Simulation summary

At the HSE level, Ba5AlMo2O11 (space group Pnma) shows a largest magnitude of the magnetisation integrated over one Mo-centred atomic sphere of 0.87 μB. At the HSE level, NaUF6 (space group Fm-3m) shows a largest magnitude of the magnetisation integrated over one U-centred atomic sphere of 0.86 μB. At the HSE level, Mn3FeNb8O24 (space group P2) shows a largest magnitude of the magnetisation integrated over one Mn-centred atomic sphere of 4.23 μB and a largest magnitude of the magnetisation integrated over one Fe-centred atomic sphere of 3.50 μB. According to HSE, In3CrF6 (space group Fm-3m) has a largest magnitude of the magnetisation integrated over one Cr-centred atomic sphere of 2.44 μB. At the HSE level, Mg2CrTaO6 (space group P21/m) shows a largest magnitude of the magnetisation integrated over one Cr-centred atomic sphere of 2.46 μB. According to HSE, RbBa2PtO4 (space group I4/mmm) has a largest magnitude of the magnetisation integrated over one Pt-centred atomic sphere of 0.47 μB. At the HSE level, Li4V(BO3)2 (space group Pnnm) shows a largest magnitude of the magnetisation integrated over one V-centred atomic sphere of 2.34 μB. At the HSE level, Zn(VO)2(PO4)2 (space group Fdd2) shows a largest magnitude of the magnetisation integrated over one V-centred atomic sphere of 0.73 μB and a largest magnitude of the magnetisation integrated over one O-centred atomic sphere of 0.10 μB. According to HSE, RbNiScCl6 (space group P312) has a largest magnitude of the magnetisation integrated over one Ni-centred atomic sphere of 1.70 μB. According to HSE, Mn2P4O13 (space group P21/c) has a largest magnitude of the magnetisation integrated over one Mn-centred atomic sphere of 3.33 μB. According to HSE, Sc5Se4 (space group I4/m) has a largest magnitude of the magnetisation integrated over one Sc-centred atomic sphere of 0.29 μB. According to HSE, CsNaFeBr4 (space group P-1) has a largest magnitude of the magnetisation integrated over one Fe-centred atomic sphere of 3.52 μB. At the HSE level, NiPdAu2O4 (space group C2/m) shows a largest magnitude of the magnetisation integrated over one Ni-centred atomic sphere of 1.70 μB. According to HSE, CrZrNbO6 (space group P42nm) has a largest magnitude of the magnetisation integrated over one Cr-centred atomic sphere of 2.47 μB. According to HSE, NiMn(SeO4)2 (space group P-3m1) has a largest magnitude of the magnetisation integrated over one Mn-centred atomic sphere of 4.42 μB and a largest magnitude of the magnetisation integrated over one Ni-centred atomic sphere of 1.74 μB.